{"compound": "Sr2Zn3Ga4Pb", "space_group": "P-4m2, #115", "system": "-0.8% uniaxial strain parallel to [110]", "method": "mBEEF", "DOS within ~0.2 eV of EF [states/eV per atom]": 0.327}
{"compound": "Zr2Ti3Ge4", "space_group": "P2_1/c, #14", "system": "(010) facet, 10.3 Å thick film", "method": "DFT-LDA", "DOS within ~0.2 eV of EF [states/eV per atom]": 0.817}